DFT results

HSE06 hybrid DFT run on V2Te3 (space group C2/m) finished: calculated band gap E_g = 0.00 eV
HSE06 hybrid DFT run on ZnMnO3 (space group R-3) finished: calculated minimum direct band gap = 3.37 eV
r2SCAN meta-GGA run on Na2ZnSi (space group Cmcm) finished: ε_2 at 0.5 eV excluding the intraband (Drude) term = 1.2, ε_2 at 0.75 eV excluding the intraband (Drude) term = 1.6, ε_2 at 1 eV excluding the intraband (Drude) term = 2.7, ε_2 at 1.25 eV excluding the intraband (Drude) term = 2.9, ε_2 at 1.5 eV excluding the intraband (Drude) term = 8.7, ε_2 at 2 eV excluding the intraband (Drude) term = 14
BEEF-vdW run on cubic Laves phase LaAl2 (space group Fd-3m) finished: compression modulus = 69 GPa; vs measured: bulk modulus 69 GPa